{"compound": "Ba8As5F", "space_group": "I-4", "method": "r2SCAN+rVV10 shifted to the HSE06 gap", "calculated blueshift of the absorption onset from the bandgap [eV]": 0.10, "photon energy at which the direct absorption coefficient reaches 10 μm⁻¹ [eV]": 2.23, "absorption coefficient at 589 nm from direct transitions [per μm]": 7.5, "limiting efficiency of a 0.5-micrometre-thick solar cell based on the direct absorption spectrum [%]": 28.7}
{"compound": "Ag3FeF8", "space_group": "P1, no. 1", "method": "r2SCAN+U shifted to the HSE06 gap", "calculated blueshift of the absorption onset from the bandgap [eV]": 0.18, "photon energy at which the direct absorption coefficient reaches 10 μm⁻¹ [eV]": 1.09, "limiting efficiency of a 0.5-micrometre-thick solar cell based on the direct absorption spectrum [%]": 24.9}
{"compound": "La3CuSe6", "space_group": "P21/m", "method": "r2SCAN+rVV10 shifted to the HSE06 gap", "calculated blueshift of the absorption onset from the bandgap [eV]": 0.13, "photon energy at which the direct absorption coefficient reaches 10 μm⁻¹ [eV]": 2.02, "limiting efficiency of a 0.5-micrometre-thick solar cell based on the direct absorption spectrum [%]": 23.6}
{"compound": "Ba2NiFe10Sn2O22", "space_group": "P-3m1, no. 164", "method": "r2SCAN+U shifted to the HSE06 gap", "calculated blueshift of the absorption onset from the bandgap [eV]": 0.58, "photon energy at which the direct absorption coefficient reaches 10 μm⁻¹ [eV]": 3.67, "absorption coefficient at 589 nm from direct transitions [per μm]": 0.00, "limiting efficiency of a 0.5-micrometre-thick solar cell based on the direct absorption spectrum [%]": 3.4}
{"compound": "chromium trioxide", "space_group": "Pnma, no. 62", "method": "r2SCAN+rVV10 shifted to the HSE06 gap", "calculated blueshift of the absorption onset from the bandgap [eV]": 0.33, "photon energy at which the direct absorption coefficient reaches 10 μm⁻¹ [eV]": 3.55, "absorption coefficient at 589 nm from direct transitions [per μm]": 0.00, "limiting efficiency of a 0.5-micrometre-thick solar cell based on the direct absorption spectrum [%]": 4.2}
{"compound": "SrYAgTe2S", "space_group": "Cmcm, no. 63", "method": "r2SCAN+rVV10 shifted to the HSE06 gap", "calculated blueshift of the absorption onset from the bandgap [eV]": 0.56, "photon energy at which the direct absorption coefficient reaches 10 μm⁻¹ [eV]": 3.05, "absorption coefficient at 589 nm from direct transitions [per μm]": 0.62, "limiting efficiency of a 0.5-micrometre-thick solar cell based on the direct absorption spectrum [%]": 13.8}
{"compound": "CuFe2V3O12", "space_group": "P-1", "method": "r2SCAN+U shifted to the HSE06 gap", "calculated blueshift of the absorption onset from the bandgap [eV]": 0.01, "photon energy at which the direct absorption coefficient reaches 10 μm⁻¹ [eV]": 2.16, "absorption coefficient at 589 nm from direct transitions [per μm]": 5.8, "limiting efficiency of a 0.5-micrometre-thick solar cell based on the direct absorption spectrum [%]": 24.6}
{"compound": "palladium tetrachloride", "space_group": "C2/c, no. 15", "method": "r2SCAN+rVV10 shifted to the HSE06 gap", "calculated blueshift of the absorption onset from the bandgap [eV]": 0.09, "photon energy at which the direct absorption coefficient reaches 10 μm⁻¹ [eV]": 2.13, "absorption coefficient at 589 nm from direct transitions [per μm]": 6.7, "limiting efficiency of a 0.5-micrometre-thick solar cell based on the direct absorption spectrum [%]": 23.1}
{"compound": "C17H13FO4S", "space_group": "P-1, no. 2", "method": "r2SCAN+rVV10 shifted to the HSE06 gap", "calculated blueshift of the absorption onset from the bandgap [eV]": 0.10, "photon energy at which the direct absorption coefficient reaches 10 μm⁻¹ [eV]": 3.18, "absorption coefficient at 589 nm from direct transitions [per μm]": 0.00, "limiting efficiency of a 0.5-micrometre-thick solar cell based on the direct absorption spectrum [%]": 4.7}
{"compound": "CsGeAt3", "space_group": "R3m", "method": "r2SCAN shifted to the HSE06 gap + SOC", "calculated blueshift of the absorption onset from the bandgap [eV]": 0.04, "photon energy at which the direct absorption coefficient reaches 10 μm⁻¹ [eV]": 1.20, "absorption coefficient at 589 nm from direct transitions [per μm]": 34, "limiting efficiency of a 0.5-micrometre-thick solar cell based on the direct absorption spectrum [%]": 9.4}
{"compound": "NaInNpCl6", "space_group": "P-31c, no. 163", "method": "r2SCAN+rVV10 shifted to the HSE06 gap", "calculated blueshift of the absorption onset from the bandgap [eV]": 0.15, "photon energy at which the direct absorption coefficient reaches 10 μm⁻¹ [eV]": 2.22, "absorption coefficient at 589 nm from direct transitions [per μm]": 0.00, "limiting efficiency of a 0.5-micrometre-thick solar cell based on the direct absorption spectrum [%]": 14.0}
{"compound": "MnPtSbO6", "space_group": "C2/c, no. 15", "method": "r2SCAN+U shifted to the HSE06 gap", "calculated blueshift of the absorption onset from the bandgap [eV]": 0.13, "photon energy at which the direct absorption coefficient reaches 10 μm⁻¹ [eV]": 1.91, "absorption coefficient at 589 nm from direct transitions [per μm]": 13, "limiting efficiency of a 0.5-micrometre-thick solar cell based on the direct absorption spectrum [%]": 27.2}
{"compound": "C9H8N4O2S", "space_group": "P-1, no. 2", "method": "r2SCAN+rVV10 shifted to the HSE06 gap", "calculated blueshift of the absorption onset from the bandgap [eV]": 0.13, "photon energy at which the direct absorption coefficient reaches 10 μm⁻¹ [eV]": 4.01, "absorption coefficient at 589 nm from direct transitions [per μm]": 0.00, "limiting efficiency of a 0.5-micrometre-thick solar cell based on the direct absorption spectrum [%]": 5.1}
{"compound": "PbHSe", "space_group": "P21/c, no. 14", "method": "r2SCAN shifted to the HSE06 gap + SOC", "calculated blueshift of the absorption onset from the bandgap [eV]": 0.00, "photon energy at which the direct absorption coefficient reaches 10 μm⁻¹ [eV]": 1.43, "absorption coefficient at 589 nm from direct transitions [per μm]": 16, "limiting efficiency of a 0.5-micrometre-thick solar cell based on the direct absorption spectrum [%]": 33.6}
{"compound": "AgMg2NpO6", "space_group": "R3, no. 146", "method": "r2SCAN shifted to the HSE06 gap", "calculated blueshift of the absorption onset from the bandgap [eV]": 0.07, "photon energy at which the direct absorption coefficient reaches 10 μm⁻¹ [eV]": 2.08, "absorption coefficient at 589 nm from direct transitions [per μm]": 21, "limiting efficiency of a 0.5-micrometre-thick solar cell based on the direct absorption spectrum [%]": 14.0}
{"compound": "Rb2HgSnTe4", "space_group": "I-42m", "method": "r2SCAN+rVV10 shifted to the HSE06 gap", "calculated blueshift of the absorption onset from the bandgap [eV]": 0.54, "photon energy at which the direct absorption coefficient reaches 10 μm⁻¹ [eV]": 2.12, "absorption coefficient at 589 nm from direct transitions [per μm]": 9.6, "limiting efficiency of a 0.5-micrometre-thick solar cell based on the direct absorption spectrum [%]": 18.6}
{"compound": "Am2(CN2)Cl2", "space_group": "C2/m", "method": "r2SCAN shifted to the HSE06 gap", "calculated blueshift of the absorption onset from the bandgap [eV]": 0.33, "photon energy at which the direct absorption coefficient reaches 10 μm⁻¹ [eV]": 2.36, "absorption coefficient at 589 nm from direct transitions [per μm]": 0.12, "limiting efficiency of a 0.5-micrometre-thick solar cell based on the direct absorption spectrum [%]": 15.3}
{"compound": "IrI4", "space_group": "C2/m", "method": "r2SCAN+rVV10 shifted to the HSE06 gap", "calculated blueshift of the absorption onset from the bandgap [eV]": 0.22, "photon energy at which the direct absorption coefficient reaches 10 μm⁻¹ [eV]": 2.61, "absorption coefficient at 589 nm from direct transitions [per μm]": 0.00, "limiting efficiency of a 0.5-micrometre-thick solar cell based on the direct absorption spectrum [%]": 13.1}
{"compound": "Ca4N2S", "space_group": "Cmcm, no. 63", "method": "r2SCAN shifted to the HSE06 gap", "calculated blueshift of the absorption onset from the bandgap [eV]": 0.22, "photon energy at which the direct absorption coefficient reaches 10 μm⁻¹ [eV]": 2.72, "absorption coefficient at 589 nm from direct transitions [per μm]": 0.89, "limiting efficiency of a 0.5-micrometre-thick solar cell based on the direct absorption spectrum [%]": 17.1}
{"compound": "Li2CeSc2Se6", "space_group": "C2/m, no. 12", "method": "r2SCAN shifted to the HSE06 gap", "calculated blueshift of the absorption onset from the bandgap [eV]": 0.32, "photon energy at which the direct absorption coefficient reaches 10 μm⁻¹ [eV]": 2.49, "absorption coefficient at 589 nm from direct transitions [per μm]": 0.21, "limiting efficiency of a 0.5-micrometre-thick solar cell based on the direct absorption spectrum [%]": 16.2}
{"compound": "Rb2PdBr3Cl", "space_group": "Amm2, no. 38", "method": "r2SCAN+rVV10 shifted to the HSE06 gap", "calculated blueshift of the absorption onset from the bandgap [eV]": 0.90, "photon energy at which the direct absorption coefficient reaches 10 μm⁻¹ [eV]": 3.92, "absorption coefficient at 589 nm from direct transitions [per μm]": 0.00, "limiting efficiency of a 0.5-micrometre-thick solar cell based on the direct absorption spectrum [%]": 1.3}
{"compound": "K2Sc2P2O", "space_group": "I4/mmm, no. 139", "method": "r2SCAN shifted to the HSE06 gap", "calculated blueshift of the absorption onset from the bandgap [eV]": 0.32, "photon energy at which the direct absorption coefficient reaches 10 μm⁻¹ [eV]": 2.13, "absorption coefficient at 589 nm from direct transitions [per μm]": 6.2, "limiting efficiency of a 0.5-micrometre-thick solar cell based on the direct absorption spectrum [%]": 16.4}
{"compound": "FrLuPo2", "space_group": "R-3m, no. 166", "method": "r2SCAN+rVV10 shifted to the HSE06 gap", "calculated blueshift of the absorption onset from the bandgap [eV]": 0.39, "photon energy at which the direct absorption coefficient reaches 10 μm⁻¹ [eV]": 2.59, "absorption coefficient at 589 nm from direct transitions [per μm]": 2.3, "limiting efficiency of a 0.5-micrometre-thick solar cell based on the direct absorption spectrum [%]": 22.5}
{"compound": "BaAg2HfSe4", "space_group": "I222, no. 23", "method": "r2SCAN+rVV10 shifted to the HSE06 gap", "calculated blueshift of the absorption onset from the bandgap [eV]": 0.43, "photon energy at which the direct absorption coefficient reaches 10 μm⁻¹ [eV]": 2.86, "absorption coefficient at 589 nm from direct transitions [per μm]": 2.7, "limiting efficiency of a 0.5-micrometre-thick solar cell based on the direct absorption spectrum [%]": 17.7}